Computed values

Zr₂CuIn [I4/mmm]; DFT (r2SCAN); E_f: -0.28 eV atom⁻¹
Ca₂Pd₂Sn [C2/c]; DFT (r2SCAN); E_f: -0.82 eV atom⁻¹
CuInZrSeS2 [Cmcm]; DFT (r2SCAN); electronic contribution to the dielectric constant: 11.4; ε_ionic: 55.6; refractive index n: 3.38; birefringence Δn: 0.357; optical reflectivity at photon energies below E_g: 0.296; electronic contribution to the polarizability: 24.9 Å³ per formula unit
Sc2TeS [P4/mmm], on the lattice of Sc2TeSe; DFT (r2SCAN); average nearest-neighbor distance ⟨d_NN⟩: 2.850 Å; average of the 6 shortest interatomic distances from the S site: 2.851 Å
(012) Ta₃NbNi₂ surface [Cmmm], spin-unpolarized; DFT (r2SCAN); work function Φ: 4.14 eV
FeV₃S₄Cl₄ [Cc]; hybrid DFT (HSE06); calculated direct gap E_g^dir: 1.71 eV
Li(N₂H₄)(BH₄) [Cc]; r2SCAN+rVV10; energy separation ΔE to the next valence band: 0.00 eV
SrAg2Te2 [C2/c]; r2SCAN+rVV10; average net Bader charge per Ag atom: 0.14 e; average net Bader charge per Sr atom: 1.48 e; average net Bader charge per Te atom: -0.89 e
C₈H₁₈N₂S [P1̄]; r2SCAN+rVV10; shear modulus of elasticity: 5.5 GPa; elastic modulus (E): 13.8 GPa; Poisson's ratio (μ): 0.25; volumetric mass density: 1.18 g cm⁻³; bulk modulus: 8.9 GPa; elastic anisotropy (universal index): 0.64
BaNbSbO₆ [P3̄1c], Sb vacancy, growth conditions giving the lowest defect formation energy; r2SCAN with HSE06 band edges; formation energy ΔE_f with the Fermi level at the center of the bandgap: 6.04 eV
Sc₄In₃N₇ [R3m], uniaxially strained by -4.5% along [0001], zero transverse strain; DFT (r2SCAN); lowest ω_opt(Γ) (< 0 if imaginary): 77.55 cm^-1; average high-frequency dielectric constant: 8.409; isotropically averaged refractive index n(λ → ∞): 2.900
Pt₉Zn₂Sn [P4/mmm]; DFT (r2SCAN); L* value: 85; a*: -4; CIELAB b*: 4; metric chroma C*_ab: 5